Simulation summary

r2SCAN meta-GGA run on Nb6SnSb (Pm-3, #200) finished: 5s-projected electron count per Sb site in the occupied bands = 1.3, centroid of the occupied Sb 5s PDOS (E_F = 0) = -10.54 eV, 5p-projected electron count per Sb site in the occupied bands = 3.3, centroid of the occupied Sb 5p PDOS (E_F = 0) = -4.11 eV
r²SCAN+rVV10 run on K3TaPo4 (I-43m, #217) finished: 3p-projected electron count per K site in the occupied bands = 6.0, centroid of the occupied K 3p PDOS (E_VBM = 0) = -14.20 eV, 5d-projected electron count per Ta site in the occupied bands = 3.7, centroid of the occupied Ta 5d PDOS (E_VBM = 0) = -1.91 eV, 6p-projected electron count per Po site in the occupied bands = 4.7, centroid of the occupied Po 6p PDOS (E_VBM = 0) = -1.59 eV
r2SCAN meta-GGA run on RaInIO6 (P312, #149) finished: 5s-projected electron count per In site in the occupied bands = 0.6, centroid of the occupied In 5s PDOS (E_VBM = 0) = -4.79 eV, 5p-projected electron count per In site in the occupied bands = 0.7, centroid of the occupied In 5p PDOS (E_VBM = 0) = -3.24 eV, 5p-projected electron count per I site in the occupied bands = 1.4, centroid of the occupied I 5p PDOS (E_VBM = 0) = -5.55 eV
r2SCAN meta-GGA run on K2Mg3H8 (C2/m, #12) finished: 3p-projected electron count per K site in the occupied bands = 6.0, centroid of the occupied K 3p PDOS (E_VBM = 0) = -12.58 eV, 1s-projected electron count per H site in the occupied bands = 1.7, centroid of the occupied H 1s PDOS (E_VBM = 0) = -1.39 eV
r2SCAN meta-GGA run on La2RhSi2 (C2/m, #12) finished: 3p-projected electron count per Si site in the occupied bands = 2.9, centroid of the occupied Si 3p PDOS (E_F = 0) = -2.44 eV
r2SCAN meta-GGA run on MgRh4B4 (P42/nmc, #137) finished: 4d-projected electron count per Rh site in the occupied bands = 8.2, centroid of the occupied Rh 4d PDOS (E_F = 0) = -3.74 eV, 2p-projected electron count per B site in the occupied bands = 2.5, centroid of the occupied B 2p PDOS (E_F = 0) = -5.06 eV
r²SCAN+rVV10 run on Ba6AsS2I3 (C2/m) finished: 3p-projected electron count per S site in the occupied bands = 5.4, centroid of the occupied S 3p PDOS (E_F = 0) = -4.01 eV, 5p-projected electron count per I site in the occupied bands = 5.7, centroid of the occupied I 5p PDOS (E_F = 0) = -5.48 eV
r2SCAN meta-GGA run on Ce(SeO3)2 (P21/c, #14) finished: 2p-projected electron count per O site in the occupied bands = 4.8, centroid of the occupied O 2p PDOS (E_VBM = 0) = -2.51 eV
r2SCAN meta-GGA run on CrMnB (C2/m, #12) finished: 3d-projected electron count per Cr site in the occupied bands = 5.1, centroid of the occupied Cr 3d PDOS (E_F = 0) = -2.49 eV, 3d-projected electron count per Mn site in the occupied bands = 5.8, centroid of the occupied Mn 3d PDOS (E_F = 0) = -2.51 eV, 2p-projected electron count per B site in the occupied bands = 2.7, centroid of the occupied B 2p PDOS (E_F = 0) = -4.51 eV
r2SCAN meta-GGA run on PrGa2Al2 (I4/mmm, #139) finished: 5d-projected electron count per Pr site in the occupied bands = 2.3, centroid of the occupied Pr 5d PDOS (E_F = 0) = -2.45 eV, 4s-projected electron count per Ga site in the occupied bands = 1.0, centroid of the occupied Ga 4s PDOS (E_F = 0) = -7.14 eV, 4p-projected electron count per Ga site in the occupied bands = 2.3, centroid of the occupied Ga 4p PDOS (E_F = 0) = -3.49 eV
r2SCAN meta-GGA run on Li2CrHfS4 (P2/m, #10) finished: 3d-projected electron count per Cr site in the occupied bands = 4.7, centroid of the occupied Cr 3d PDOS (E_F = 0) = -2.31 eV, 5d-projected electron count per Hf site in the occupied bands = 2.6, 3p-projected electron count per S site in the occupied bands = 4.9, centroid of the occupied S 3p PDOS (E_F = 0) = -4.17 eV
r2SCAN meta-GGA run on Ce2Ir3Si5 (Ibam, #72) finished: 5d-projected electron count per Ce site in the occupied bands = 2.5, centroid of the occupied Ce 5d PDOS (E_F = 0) = -3.09 eV, 4f-projected electron count per Ce site in the occupied bands = 1.1, centroid of the occupied Ce 4f PDOS (E_F = 0) = -0.56 eV, 5d-projected electron count per Ir site in the occupied bands = 8.0, centroid of the occupied Ir 5d PDOS (E_F = 0) = -3.57 eV
r²SCAN+U run on Bi2CoMnO6 (C2/c, #15) finished: 3d-projected electron count per Mn site in the occupied bands = 4.8, centroid of the occupied Mn 3d PDOS (E_VBM = 0) = -4.16 eV, 2p-projected electron count per O site in the occupied bands = 5.0, centroid of the occupied O 2p PDOS (E_VBM = 0) = -3.01 eV
r2SCAN meta-GGA run on Ti3NiSi3 (C2/m) finished: 3d-projected electron count per Ti site in the occupied bands = 3.0, centroid of the occupied Ti 3d PDOS (E_F = 0) = -1.91 eV, 3d-projected electron count per Ni site in the occupied bands = 8.9, centroid of the occupied Ni 3d PDOS (E_F = 0) = -2.74 eV, 3p-projected electron count per Si site in the occupied bands = 3.1, centroid of the occupied Si 3p PDOS (E_F = 0) = -3.85 eV
r2SCAN meta-GGA run on Ta3B4 (Immm, #71) finished: 5d-projected electron count per Ta site in the occupied bands = 4.0, centroid of the occupied Ta 5d PDOS (E_F = 0) = -4.14 eV, 2p-projected electron count per B site in the occupied bands = 2.5, centroid of the occupied B 2p PDOS (E_F = 0) = -5.86 eV
r²SCAN+U+rVV10 run on UVCl6 (C2/m, #12) finished: 6d-projected electron count per U site in the occupied bands = 2.1, 5f-projected electron count per U site in the occupied bands = 2.8, centroid of the occupied U 5f PDOS (E_VBM = 0) = -0.81 eV, 3d-projected electron count per V site in the occupied bands = 3.6, centroid of the occupied V 3d PDOS (E_VBM = 0) = -1.02 eV, 3p-projected electron count per Cl site in the occupied bands = 5.3
r2SCAN meta-GGA run on Ag4Au8In (Pmm2, #25) finished: 4d-projected electron count per Ag site in the occupied bands = 9.9, centroid of the occupied Ag 4d PDOS (E_F = 0) = -4.59 eV, 5d-projected electron count per Au site in the occupied bands = 9.8, centroid of the occupied Au 5d PDOS (E_F = 0) = -4.28 eV, 5s-projected electron count per In site in the occupied bands = 1.3, centroid of the occupied In 5s PDOS (E_F = 0) = -5.79 eV
r2SCAN meta-GGA run on CrMnNi14 (P4/mmm, #123) finished: 3d-projected electron count per Cr site in the occupied bands = 5.2, centroid of the occupied Cr 3d PDOS (E_F = 0) = -1.88 eV, 3d-projected electron count per Mn site in the occupied bands = 5.7, centroid of the occupied Mn 3d PDOS (E_F = 0) = -2.60 eV, 3d-projected electron count per Ni site in the occupied bands = 8.8, centroid of the occupied Ni 3d PDOS (E_F = 0) = -2.30 eV
r²SCAN+U run on MgMnP4O12 (C2/c, #15) finished: 3d-projected electron count per Mn site in the occupied bands = 5.2, centroid of the occupied Mn 3d PDOS (E_VBM = 0) = -1.77 eV, 3p-projected electron count per P site in the occupied bands = 1.1, centroid of the occupied P 3p PDOS (E_VBM = 0) = -7.02 eV, 2p-projected electron count per O site in the occupied bands = 5.0, centroid of the occupied O 2p PDOS (E_VBM = 0) = -4.37 eV
r²SCAN+rVV10 run on C18H14N4O2 (P-1) finished: 2p-projected electron count per C site in the occupied bands = 2.7, centroid of the occupied C 2p PDOS (E_VBM = 0) = -4.83 eV, 1s-projected electron count per H site in the occupied bands = 0.7, centroid of the occupied H 1s PDOS (E_VBM = 0) = -5.90 eV, 2p-projected electron count per O site in the occupied bands = 4.6, centroid of the occupied O 2p PDOS (E_VBM = 0) = -2.88 eV
r2SCAN meta-GGA run on BaRhAl11 (C2/m, #12) finished: 5p-projected electron count per Ba site in the occupied bands = 5.9, centroid of the occupied Ba 5p PDOS (E_F = 0) = -13.39 eV, 4d-projected electron count per Rh site in the occupied bands = 8.5, centroid of the occupied Rh 4d PDOS (E_F = 0) = -3.34 eV, 3p-projected electron count per Al site in the occupied bands = 2.2, centroid of the occupied Al 3p PDOS (E_F = 0) = -4.08 eV
r²SCAN+rVV10 run on C24H20BRb (rubidium tetraphenylborate) (I-42m, #121) finished: 4p-projected electron count per Rb site in the occupied bands = 6.0, centroid of the occupied Rb 4p PDOS (E_VBM = 0) = -9.46 eV, 2p-projected electron count per B site in the occupied bands = 2.3, centroid of the occupied B 2p PDOS (E_VBM = 0) = -3.27 eV, 2p-projected electron count per C site in the occupied bands = 3.2, centroid of the occupied C 2p PDOS (E_VBM = 0) = -4.47 eV
r2SCAN meta-GGA run on CrPd12Ga3 (P4/mmm) finished: 4p-projected electron count per Ga site in the occupied bands = 1.9, centroid of the occupied Ga 4p PDOS (E_F = 0) = -3.86 eV
r2SCAN meta-GGA run on NiPt8Cu2 (C2/m, #12) finished: 3d-projected electron count per Ni site in the occupied bands = 8.6, centroid of the occupied Ni 3d PDOS (E_F = 0) = -2.28 eV, 5d-projected electron count per Pt site in the occupied bands = 9.0, centroid of the occupied Pt 5d PDOS (E_F = 0) = -3.43 eV, 3d-projected electron count per Cu site in the occupied bands = 9.7, centroid of the occupied Cu 3d PDOS (E_F = 0) = -2.33 eV